{"compound": "hexagonal Na3P", "space_group": "P63/mmc", "system": "-1% biaxial strain in the (0001) plane", "method": "PET-MAD-S 1.6 (machine-learned potential)", "lowest optical phonon at the zone centre (negative if imaginary) [cm⁻¹]": 65.28}
{"compound": "B1 PbS", "system": "+1.5% equibiaxial strain in (111)", "method": "GGA-PBEsol", "lowest optical phonon at the zone centre (negative if imaginary) [cm⁻¹]": 55.02}
{"compound": "PbMg3Se4", "space_group": "#215", "method": "GGA-PBEsol", "lowest optical phonon at the zone centre (negative if imaginary) [cm⁻¹]": 45.10, "mean electronic relative permittivity": 5.985, "mean lattice thermal conductivity at 300 K [W/(m K)]": 1.603, "mean lattice thermal conductivity at 300 K with a single isotope of each element [W/(m K)]": 1.629, "long-wavelength refractive index (mean over directions)": 2.446, "birefringence (extraordinary less ordinary index)": 0.000}
{"compound": "ScInGaN3", "space_group": "P3m1", "method": "SevenNet-0 (machine-learned potential)", "lowest optical phonon at the zone centre (negative if imaginary) [cm⁻¹]": -46.00}